Calculated properties

Calculations on LiGdNiSn in F-43m with HSE06 yield a calculated VBM–CBM gap of 0.56 eV.

With r2SCAN with HSE06 band edges, we obtain for copper in an interstitial position ($\mathrm{Cu_{i}}$) in tetragonal platinum(II) sulfide in P4$_{2}$/m (in the growth that favours it most) a ΔH$_{f}$ (E$_{F}$ = E$_{VBM}$ + E$_{g}$/2) of 1.19 eV.

With HSE06 with r2SCAN's spin-orbit shift, we obtain for CH on WSe2 a calculated band gap E$_{g}$ of WSe$_{2}$ of 1.72 eV and a calculated band gap E$_{g}$ of CH of 4.32 eV.

Calculations on cubic gold bismuth arsenide (AuBiAs) in P2$_{1}$3 with r2SCAN+rVV10 yield a mean atomic volume of 23.7 Å³ per atom.

With r2SCAN, we obtain for rhombohedral yttrium hafnium arsenide (YHfAs$_{2}$) in R$\bar{3}$m an absorption cross section per unit volume of a small sphere in water from 400 to 700 nm of 13 μm²/μm³ and an absorption cross section per unit volume of a small sphere in water from 700 to 1350 nm of 14 μm²/μm³.

With r2SCAN, we obtain for TaPd7Pt4 in P-1 a mean atomic volume of 15.2 Å³ per atom.

With r2SCAN, we obtain for a silicon-for-arsenic substitution ($\mathrm{Si_{As}}$) in triclinic As2 Cu3 O8 in P$\bar{1}$ (1 in 4) (remark: not the ground state) a largest atomic spin magnetic moment of 0.717 μB.

With r2SCAN, we obtain for trigonal La-Pd-Al-Sn compound La$_{2}$Pd$_{4}$AlSn in P$\bar{3}$m1 a density of electronic states at ε$_{F}$ of 0.59 per eV per atom.

With r2SCAN+rVV10, we obtain for YbBr2 in Pbca a √⟨u_a²⟩ of Yb at 298 K of 0.122 Å, a r.m.s. amplitude of vibration of ytterbium parallel to the b axis at 298 K of 0.121 Å, an Yb c-axis RMS displacement at 298 K of 0.112 Å, a √⟨u_a²⟩ of Br at 298 K of 0.130 Å, a r.m.s. amplitude of vibration of bromine parallel to the b axis at 298 K of 0.128 Å and a Br c-axis RMS displacement at 298 K of 0.121 Å.

Calculations on orthorhombic Al1 As1 In1 P1 in Pmm2 (+1% biaxial strain in the (001) plane) with r2SCAN yield a mean atomic volume of 24.4 Å³ per atom.

With AM05, we obtain for trigonal sodium lead lanthanum bromide (NaPbLaBr$_{6}$) in P3 a mean atomic volume of 28.9 Å³ per atom.

With r2SCAN+rVV10, we obtain for Sc2SeTe2 in R3m a crystallographic density D$_{x}$ of 5.038 g/cm^3, an average nearest-neighbor distance of 2.810 Å, a cell length a of 4.029 Å, a cell parameter along the c axis of 59.65 Å and an average nearest-neighbor distance at the 6-coordinate Sc site of 2.866 Å.

Calculations on rhombohedral gold iridium oxide (AuIrO$_{4}$) in R$\bar{3}$m with r2SCAN yield a mean atomic volume of 13.0 Å³ per atom.

With r2SCAN+rVV10, we obtain for melt-quenched amorphous IZO (In:Zn = 75:25) (remark: a learned potential made the glass; this method failed its lab check; its conductivities tend to be low) a harmonic (Allen-Feldman) thermal conductivity at 600 K of 0.897 W/(m·K).

With r2SCAN+rVV10, we obtain for Pnma Ni2Si(001) on Pnna BiTaO4(010) a shortest film–substrate distance of 1.63 Å and an interfacial dipole of 1.75 eV.

Calculations on CsUNpO6 in Imma with r2SCAN+U yield a formation energy per atom of -3.06 eV atom⁻¹.